Computed values

formula & space group & case & method & remark & calculated band gap [eV] & experiment \\
\hline
RuScNOF$_6$ & Ima2 & - & hybrid DFT (HSE06) & - & 4.13 & - \\
Mo10AlSn & C2/m & - & r2SCAN+D3(BJ)-ATM & - & 0.00 & - \\
zinc-blende AlP & F-43m & +2% uniaxial strain along [110], other dimensions held & hybrid DFT (HSE06) & - & 2.25 & unstrained AlP (zincblende, F-43m): band gap 2.43 eV (300 K, indirect) \\
Ag$_2$RbFrTe$_2$ & P$\bar{3}$m1 & at 3 GPa & DFT (r2SCAN) & - & 1.05 & - \\
Al$_4$N$_2$PSb & Pm & +1.5% uniaxial strain along [001] & MGGAC & - & 0.00 & - \\
Ti$_3$Sc$_3$N$_5$ & C2/m & - & DFT (r2SCAN) & - & 0.00 & - \\
Mo$_2$WS$_2$Te$_4$ & P3m1 & +2% uniaxial strain along [11-20] & HSE06+D3(BJ) & - & 0.00 & - \\
CrNaKO$_4$ & P3m1 & - & hybrid DFT (HSE06) & - & 4.45 & - \\
copper sulfate & C2/c & - & DFT (r2SCAN) & - & 1.80 & - \\
MnNiCa$_3$O$_6$ & R$\bar{3}$c & -1.2% biaxial strain in the (11-20) plane & DFT (PBEsol) & not the ground state & 0.86 & - \\
VTa$_5$ & P4/mmm & -1.5% uniaxial strain along [110] & hybrid DFT (HSE06) & - & 0.00 & - \\
GaGdF$_6$ & R$\bar{3}$ & - & hybrid DFT (HSE06) & - & 8.95 & - \\
Cd$_2$HgSeS$_2$ & Cmc2$_1$ & - & hybrid DFT (HSE06) & - & 1.39 & - \\
PdMgKCl$_6$ & C2 & - & hybrid DFT (HSE06) & - & 1.84 & - \\
PbTl$_2$Te$_2$ & R$\bar{3}$m & - & HSE06+D3 & - & 0.61 & - \\
SrSbBiO$_6$ & P312 & +3% uniaxial strain along [11-20], other dimensions held & hybrid DFT (HSE06) & - & 3.01 & - \\
Rh$_2$MnNa$_3$S$_6$ & C2/m & - & hybrid DFT (HSE06) & - & 0.99 & - \\
SrPaB$_2$O$_6$ & R$\bar{3}$ & - & hybrid DFT (HSE06) & - & 3.02 & - \\
Zn$_4$Si$_3$GeN$_8$ & P1 & - & hybrid DFT (HSE06) & - & 4.57 & - \\
Cd$_2$SrBr$_6$ & C2/m & - & r2SCAN+rVV10 & - & 3.23 & - \\
Mo$_3$Mg$_2$O$_8$ & P6$_3$mc & - & DD-r2SCANH with spin-orbit coupling & - & 3.38 & - \\
C4H8CrO5 & C2/c & - & r2SCAN+U+rVV10 & - & 2.99 & - \\
AgVS2 & C2/m & - & hybrid DFT (HSE06) & - & 1.46 & - \\
YZrSiO$_8$P & I$\bar{4}$m2 & - & DFT (r2SCAN) & - & 5.03 & - \\
colusite Cu$_{13}$Ge$_3$MoS$_{16}$ & - & - & hybrid DFT (HSE06) & - & 0.00 & - \\
tin carbide & P6$_3$mc & +1.6% uniaxial strain along [11-20] & DFT-LDA & - & 0.88 & - \\
LaY2LuO6 & P3m1 & -1% biaxial strain in the (0001) plane & DSH+SOC & - & 6.68 & - \\
Cu$_2$FePd$_3$ & P4/mmm & - & DFT-LDA & - & 0.00 & - \\
LaScNi2Sn2 & P-3m1 & at 3 GPa & PBEsol+DMFT & - & 0.00 & - \\
Rh$_3$Hf$_2$ & I4/mmm & - & DFT (PBEsol) & - & 0.00 & - \\
GaLi$_3$ & Fm$\bar{3}$m & -2.4% biaxial strain in the (110) plane & HSEsol & - & 0.00 & - \\
Hf5Ge3 & P63/mcm & - & DFT (r2SCAN) & - & 0.00 & band gap 0 eV (metallic, no gap) \\